DFT results

| Formula | Symmetry | Theory | Result |
|---|---|---|---|
| rhombohedral ScRhZn3Cd | #160 | mBEEF | volume of the unit cell (hexagonal axes) 282.5 Å³; number of formula units Z 3; volume per atom 15.70 Å³ |
| MgCdSeS | P3m1 | r²SCAN+rVV10 | volume of the unit cell 101.7 Å³; number of formula units Z 1; volume per atom 25.42 Å³ |
| PbHgSe2 | R-3m | DFT (PBE) | volume of the unit cell (hexagonal axes, Z = 3) 324.2 Å³ |
| YLu3O8 | Cm | r²SCAN+D3(BJ) | volume of the unit cell 292.7 Å³; number of atoms in the cell 24 |
| hexagonal plumbous oxide | #186 | DFT (r2SCAN) | volume of the unit cell 86.24 Å³; number of atoms in the cell 4 |
| orthorhombic Pt2B | #62 | DFT (r2SCAN) | volume of the unit cell 161.2 Å³; number of atoms in the cell 12 |
| monoclinic Cr2Se2IBr | #6 | r²SCAN+rVV10 | volume of the unit cell 147.7 Å³; number of atoms in the cell 6; volume per atom 24.62 Å³ |
| monoclinic Ta5Ag | #12 | DFT (PBEsol) | volume of the unit cell (12 atoms) 210.7 Å³ |
| orthorhombic Mg3HfTi2Pd6 | #65 | DFT (PBEsol) | volume of the unit cell 387.6 Å³; number of formula units Z 2; volume per atom 16.15 Å³ |
| cubic SrCaZnGa | #216 | DFT (r2SCAN) | volume of the unit cell 428.5 Å³; number of atoms in the cell 16 |
| TmTaGe | P4/nmm | DFT (r2SCAN) | volume of the unit cell (Z = 2) 122.2 Å³ |
| trigonal MnCoGa | #156 | DFT (r2SCAN) | volume of the unit cell (Z = 2) 73.98 Å³ |